Task: estimate the PET-OMAD-S (machine-learned potential) result for Mg$_2$ScSn [P4/mmm].
Answer: unit cell volume (4 atoms) 84.44 Å³

Q: What does GFN1-xTB (tight binding) give for GeC [R3m]?
A: The unit cell volume (hexagonal axes) is 596.3 Å³ and the number of atoms in the cell is 48.

Q: What does MACE-MPA-0 (machine-learned potential) give for InBPAs [R3m]?
A: The unit cell volume (hexagonal axes, 12 atoms) is 241.8 Å³.

Q: What does WC give for RhNiP [F-43m]?
A: The unit cell volume (12 atoms) is 154.9 Å³.

Q: What does HSE06 give for vacancy-ordered double perovskite Rb$_2$SeBr$_6$?
A: The unit cell volume (36 atoms) is 1240 Å³ and the volume per atom is 34.46 Å³.

Task: estimate the rigid-ion Morse (force field) result for cubic perovskite barium metasilicate [Pm$\bar{3}$m].
Answer: unit cell volume (Z = 1) 56.71 Å³ and volume per atom 11.34 Å³

Task: estimate the PET-OMAD-S (machine-learned potential) result for Ta2Nb3C5 [Amm2].
Answer: unit cell volume 226.4 Å³ and number of formula units Z 2

Q: What does LDA give for Ti$_2$MnRu [Fm$\bar{3}$m]?
A: The unit cell volume (Z = 4) is 209.2 Å³ and the volume per atom is 13.07 Å³.

Q: What does PBE+D3(BJ) give for HfMoS$_4$ [P$\bar{6}$m2]?
A: The unit cell volume is 115.1 Å³ and the number of formula units Z is 1.

Q: What does PBE give for BaMgSTe [R3m]?
A: The unit cell volume (hexagonal axes) is 358.3 Å³ and the number of atoms in the cell is 12.

Q: What does MACE-MPA-0 (machine-learned potential) give for Ca$_2$SrZr$_2$O$_7$ [I4/mmm]?
A: The unit cell volume (24 atoms) is 356.2 Å³.

Q: What does SevenNet-0 (machine-learned potential) give for Rb3LaBr6 [R-3]?
A: The unit cell volume (hexagonal axes, 30 atoms) is 1399 Å³.